Q: What does DFT-r2SCAN give for Na2CdS2 [P2_1/c, No. 14]?
A: The unit cell volume is 467.2 Å³, the number of atoms in the cell is 20 and the volume per atom is 23.36 Å³.

Task: estimate the DFT (LDA) result for Ga2CS [I-42d].
Answer: volume of the conventional unit cell (Z = 4) 250.7 Å³ and volume per atom 15.67 Å³

Task: estimate the PET-MAD-S 1.6+D3(BJ) (machine-learned potential) result for HfZrS3Se [Pm, No. 6].
Answer: unit cell volume 139.8 Å³ and number of atoms in the cell 6

Task: estimate the WC result for indium metal (In) [Cmce, No. 64].
Answer: cell volume 229.6 Å³, number of atoms in the cell 8 and volume per atom 28.70 Å³

Q: What does DFT-PBEsol give for CsMnBr3 [P63/mmc] (remark: not the ground state)?
A: The unit cell volume is 315.3 Å³, the number of atoms in the cell is 10 and the volume per atom is 31.53 Å³.

Q: What does r²SCAN+rVV10 give for Cs3CuBr5 [Ibam, No. 72]?
A: The unit cell volume (Z = 4) is 1356 Å³ and the volume per atom is 37.67 Å³.

Q: What does DFT-PBEsol give for Ti4CN3 [P-3m1, No. 164]?
A: The volume of the conventional unit cell is 76.91 Å³, the number of atoms in the cell is 8 and the volume per atom is 9.614 Å³.

Task: estimate the DFT-r2SCAN result for RbSrB3O6 [C2221].
Answer: conventional cell volume (44 atoms) 724.2 Å³ and volume per atom 16.46 Å³

Task: estimate the PET-OMat-S (machine-learned potential) result for LaAgInGa2 [Imm2, No. 44].
Answer: conventional cell volume 228.1 Å³ and number of formula units Z 2

Q: What does DFT-PBEsol give for Hg5Se4Te [R3m]?
A: The unit cell volume (hexagonal axes) is 898.0 Å³ and the number of formula units Z is 3.

Q: What does CHGNet 0.3.0 (machine-learned potential) give for ScAu4 [C2/m, No. 12]?
A: The cell volume V (10 atoms) is 183.2 Å³ and the volume per atom is 18.32 Å³.

Task: estimate the r²SCAN+rVV10 result for DyCrSe3 [Pnma, No. 62].
Answer: unit cell volume 420.2 Å³ and number of atoms in the cell 20